Calculated properties

rubidium nickel uranium selenide Rb2Ni2USe4 [P-1]; r2SCAN+rVV10; volume 25.3 Å³/atom